Calculated properties

r2SCAN meta-GGA run on orthorhombic Y₂ScGe₂ in Immm finished: total magnetic moment per formula unit = 0.00 μB
r2SCAN meta-GGA run on orthorhombic Be₂TeSe in Pna2₁ finished: net magnetic moment = 0.00 μB/formula unit
r2SCAN meta-GGA run on monoclinic Sc₆SiS₅ in C2/m finished: net moment per formula unit = 0.00 μB
r2SCAN meta-GGA run on rhombohedral Cr2S3 in R-3 (remark: the magnetic order is undecided) finished: magnetic moment = 0.00 μB/formula unit
DFT (PBEsol) run on tetragonal FeGe₂ in I4/mcm (remark: in its own antiferromagnetic order) finished: net magnetic moment = 0.00 μB per formula unit
r²SCAN+rVV10 run on orthorhombic CsKSr₂Cl₆ in Immm finished: net magnetic moment = 0.00 μB per formula unit
r2SCAN meta-GGA run on cubic Laves phase YbRh₂ finished: magnetic moment = 0.00 μB/formula unit
r²SCAN+SOC run on FeSc3N in Pm-3m (remark: doubtful; another spin order may be lower) finished: net magnetic moment = 0.75 μB/formula unit
r2SCAN meta-GGA run on triclinic Cs₃Eu₄YbMo₈O₃₂ in P1 (remark: the magnetic order is undecided) finished: net moment per formula unit = 25.00 μB
r2SCAN meta-GGA run on hexagonal TiBeGe in P6₃/mmc finished: total spin moment = 0.00 μB/formula unit
HSE03 run on half-Heusler UPtSn (remark: other calculations of this phase find no net moment) finished: total magnetic moment = 2.10 μB/formula unit
r2SCAN meta-GGA run on rhombohedral TlLaO₂ in R3̄m finished: magnetic moment per formula unit = 0.00 μB
DFT (PBE) run on ZnMnS2 in P3m1 (remark: other calculations of this phase find no net moment) finished: magnetic moment per formula unit = 5.0 μB
r²SCAN+rVV10 run on tetragonal BaCaBi in P4/nmm (remark: the magnetic order is undecided) finished: total spin moment per formula unit = 1.0 μB
r2SCAN meta-GGA run on orthorhombic Al₂B₇C₈N₃ in Amm2 finished: magnetic moment per formula unit = 0.00 μB
r2SCAN meta-GGA run on rhombohedral Mg₂CuAl₃ in R3̄m finished: magnetic moment = 0.00 μB per formula unit
r2SCAN meta-GGA run on triclinic Na₄Fe₂O₅ in P1̄ finished: total magnetic moment = 0.00 μB per formula unit
HSE06 hybrid DFT run on trigonal La₄Mg₃W₃O₁₈ in P3̄ finished: magnetic moment per formula unit = 0.00 μB
DFT-LDA run on tetragonal Cr₃Al₄ in I4/mmm (remark: other calculations of this phase find no net moment) finished: net magnetic moment per formula unit = 1.76 μB
r²SCAN+rVV10 run on monoclinic NbV₂Te₆ in C2/m finished: total magnetic moment per formula unit = 0.00 μB
r²SCAN+rVV10 run on orthorhombic AgHgInSe₃ in C222₁ finished: total magnetic moment = 0.00 μB per formula unit
r²SCAN+rVV10 run on zincblende BAs finished: net moment = 0.00 μB per formula unit
OFR2 run on cubic NiCo₃ in Pm3̄m finished: net moment = 5.67 μB/formula unit
r²SCAN+rVV10 run on CsNi3As3 in P63/m finished: magnetic moment per formula unit = 0.00 μB